First-principles data

triclinic C9H9N3O6RbS2V (P-1, no. 2) was studied in r2SCAN+rVV10, where its Rb 4p orbital occupancy per atom equals 6.0, its centre of gravity of the occupied Rb 4p states with respect to the top of the valence band equals -9.33 eV, its V 3d orbital occupancy per atom equals 3.1, its centre of gravity of the occupied V 3d states with respect to the top of the valence band equals -3.38 eV, its C 2p orbital occupancy per atom equals 2.6 and its centre of gravity of the occupied C 2p states with respect to the top of the valence band equals -5.32 eV. rhombohedral GeAs2S6 (R3, no. 146) was studied in r2SCAN+rVV10, where its rigidity modulus equals 16 GPa and its elastic modulus (E) equals 40 GPa. Within DD-RSH-CAM, Cd on C's site in 4H-SiC (P63mc) (site 2b at 1/3 2/3 0.44) (remark: further charges may be stable) is found to have a (4+/3+) CTL above the VBM of 0.66 eV, a (4+/3+) CTL below the CBM of 2.70 eV, a (3+/2+) CTL above the VBM of 1.18 eV, a (3+/2+) CTL below the CBM of 2.18 eV, a (2+/+) CTL above the VBM of 1.62 eV and a (2+/+) CTL below the CBM of 1.74 eV. Within r2SCAN with spin–orbit coupling, holes in Na2Zn2O3 (P21/c) is found to have a maximum power factor divided by relaxation time at 300 K of 8.6 ×10¹⁰ W/(m K² s), a maximum power factor divided by relaxation time at 600 K of 23 ×10¹⁰ W/(m K² s) and a maximum power factor divided by relaxation time at 900 K of 33 ×10¹⁰ W/(m K² s). the (20-1) monoclinic Zn3Mn3O8 surface (C2/m, no. 12) (half a plane of Zn termination above Zn and O, from the bulk band edges) was studied in HSE06, where its CBM depth below vacuum equals 3.05 eV. CB electrons in orthorhombic YWN3 (Ama2, no. 40) was studied in r2SCAN with spin–orbit coupling, where its Seebeck coefficient at 900 K and a carrier concentration of 1e+18 cm⁻³ equals -651 μV K⁻¹, its Seebeck coefficient at 900 K and a carrier concentration of 1e+19 cm⁻³ equals -453 μV K⁻¹, its Seebeck coefficient at 900 K and a carrier concentration of 1e+20 cm⁻³ equals -255 μV K⁻¹ and its Seebeck coefficient at 900 K and a carrier concentration of 1e+21 cm⁻³ equals -75 μV K⁻¹. Within r2SCAN+rVV10, trigonal Cs3Pb2Br9 (P-3m1, no. 164) is found to have a λ at the reflectance dip of 660 nm and a dip reflectivity R_dip of 8 %. A neutral Al vacancy (site 4 of 5) in monoclinic InAl7N8 (Cm, no. 8) (32 atoms/cell) was studied in PBEsol (remark: doubtful: the moment doesn't fit the electron count, so bands are partly filled on this k-mesh), where its theoretical width of the largest electronic gap close to E_F equals 2.069 eV and its theoretical HOMO-LUMO energy gap ΔE_HL equals 0.000 eV. tetragonal KAgSe (P4/nmm, no. 129) was studied in r2SCAN+rVV10, where its main component V_zz of the EFG tensor at K equals 0.45 ×10²¹ V/m², its quadrupole asymmetry parameter for potassium equals 0.00, its magnitude of e²qQ/h at the K site equals 0.649 MHz, its highest K NQR frequency equals 0.325 MHz, its main component V_zz of the EFG tensor at Ag equals -0.011 ×10²¹ V/m² and its quadrupole asymmetry parameter for silver equals 0.00. SrPtO3 (Imma) was studied in MACE-MPA-0 (machine-learned potential), where its V/N equals 13.1 A^3/atom. Within r2SCAN with HSE06 band edges, Se vacancy in Cu3In2GaSe6 (C2) (site 4c at 0.23 0.38 0.49, in the growth that favours it most) is found to have an energy of defect formation with the Fermi level at the gap centre of 1.25 eV. hexagonal Pd3Ag3Sn2 (P-6m2, no. 187) was studied in WC, where its density of electronic states g(E) within roughly 0.2 eV on either side of the Fermi level equals 0.443 states/eV per atom. Within r2SCAN+rVV10, orthorhombic Y4Te3Se (Cmmm, no. 65) is found to have a λ at the reflectance dip of 440 nm and a dip reflectivity R_dip of 15 %. Within r2SCAN+rVV10, C12H8AgF3N2O4S (P-1) is found to have an electron DOS effective mass of 9.3 m_0, a N_C (300 K) of 7.1e+20 per cm³, a splitting between the lowest and second-lowest conduction bands of 0.04 eV, a m_dh* of 19 m_0, an effective density of states at the valence band edge at 300 K of 2e+21 per cm³ and a valence-band separation E_v1 − E_v2 of 0.00 eV. Within AMSET without the carriers' screening of phonons (r2SCAN's bands fitted to HSE06's, with spin-orbit coupling), orthorhombic MgHg2Se3 (Imm2, no. 44) (temperature: 900, bands: hse06, carriers: electrons, doping: 19) is found to have an AMSET-predicted Seebeck coefficient α at 900 K for 10¹⁹ cm⁻³ electron doping of -166 μV K⁻¹, a peak n-type thermoelectric power factor S²σ at 900 K from AMSET of 3.5 μW/(cm K²), an n-type PF_max at 900 K (AMSET, best axis) of 3.8 μW/(cm K²), an AMSET n-type PF_best/PF_worst at 900 K and the optimal doping for the best axis of 1.1 and a maximum figure of merit zT under electron doping at 900 K using an assumed lattice thermal conductivity of 0.25. Holes in monoclinic YCu2ScTe4 (P2/m, no. 10) was studied in r2SCAN with spin–orbit coupling (remark: The undoped crystal's own electrons and holes change the coefficient by 10 μV/K or more up to 10¹⁸ per cm³ at 300 K, up to 10¹⁹ at 600 K and up to 10²⁰ at 900 K, and the second set's often at heavier doping and lower temperature too. Those values hang on the gap, and on giving electrons and holes the same relaxation time. r2SCAN usually makes a gap too narrow. HSE06 gives these bands a gap of 0.49 eV), where its maximum power factor divided by relaxation time at 300 K equals 4.1 ×10¹⁰ W/(m K² s), its maximum power factor divided by relaxation time at 600 K equals 13 ×10¹⁰ W/(m K² s) and its maximum power factor divided by relaxation time at 900 K equals 24 ×10¹⁰ W/(m K² s). Within r2SCAN, amorphous Zr50Cu50 (remark: a learned potential made the glass) is found to have a specific mass of 7.39 g cm⁻³. triclinic C11H11NOS2 (P-1, no. 2) was studied in HSE06, where its theoretical E_g^dir equals 3.03 eV and its theoretical E_g (with SOC) equals 3.03 eV. the (10-10) hexagonal Y6GaAs2 surface (P-62m, no. 189) (6.8 Å slab) was studied in HISS, where its density of electronic states g(E) within roughly 0.2 eV on either side of the Fermi level equals 0.732 states/eV per atom. Within r2SCAN, Y2Mo3O12 (Pba2) is found to have a highest infrared-active longitudinal optical mode frequency of 1005 1/cm. Within r2SCAN+rVV10, monoclinic Cs2HgI4 (P21/m, no. 11) is found to have an electron DOS effective mass of 0.58 m_0, a N_C (300 K) of 1.1e+19 per cm³, a splitting between the lowest and second-lowest conduction bands of 0.37 eV, a hole mass of 0.80 m_0, a m_dh* of 1.8 m_0 and an effective density of states at the valence band edge at 300 K of 6.2e+19 per cm³. Within r2SCAN, CaZnSi2O6 clinopyroxene is found to have an rms atomic displacement of calcium per Cartesian direction at 0 K of 0.049 Å, an rms atomic displacement of zinc per Cartesian direction at 0 K of 0.041 Å, an rms atomic displacement of silicon per Cartesian direction at 0 K of 0.040 Å and an rms atomic displacement of oxygen per Cartesian direction at 0 K of 0.055 Å. Within r2SCAN+U+rVV10, hexagonal NH4Fe(HPO3)2 (P63mc, no. 186) is found to have a volumetric mass density of 2.49 g cm⁻³. LaBiS (P4/nmm) was studied in PBEsol with spin–orbit coupling, where its highest phonon energy ħω_max equals 31 meV.